DFT results

## Nb$_{3}$YO$_{6}$ (space group No. 189), temperature: 600
Boltzmann equation in PET-MAD (on a structure that the potential relaxed and DFT didn't) results
mean LTC at 600 K (phonon Boltzmann equation, machine-learned force field): 13.40 W/(m·K)
lattice thermal conductivity along the most conductive direction at 600 K from the Boltzmann transport equation with a machine-learned potential: 16.10 W/(m·K)
lattice thermal conductivity along the least conductive direction at 600 K (BTE, machine-learned potential): 7.90 W/(m·K)
max-to-min anisotropy ratio of the phonon thermal conductivity at 600 K from BTE calculations with a machine-learned force field: 2.03
isotopically pure mean κ$_{L}$ at 600 K (MLIP, BTE): 13.40 W/(m·K)
average phonon broadening relative to mode frequency at 600 K from the BTE with a machine-learning force field: 1.1 %

## Bi$_{2}$PbS$_{4}$ (space group No. 74)
r2SCAN+rVV10, averaged at 300 K results
mean hole effective mass m$_{h}$*: 0.11 mₑ

## TiYGe (space group No. 129)
DFT-LDA results
formation energy per atom: -0.77 eV atom⁻¹

## rock salt CaS (space group No. 225), under uniaxial strain of -1.2% in the [001] direction
WC results
remark: doubtful
effective mass of electrons: 0.40 mₑ

## Zr5CuSb3 (space group P63/mcm)
r2SCAN meta-GGA results
magnetic moment per atom: 0.00 μ_B/atom

## Al$_{2}$ZnCu$_{2}$ (space group No. 164)
r2SCAN meta-GGA results
mass density: 5.69 g/cm^3
cohesive energy: 3.49 eV atom⁻¹
density of states at the Fermi level: 0.16 per eV per atom

## TlRbCl$_{2}$ (space group No. 225)
r2SCAN+rVV10 results
formation energy per atom: -1.74 eV atom⁻¹

## FeMnKF$_{7}$ (space group No. 15)
r2SCAN+U results
formation energy per atom: -2.78 eV atom⁻¹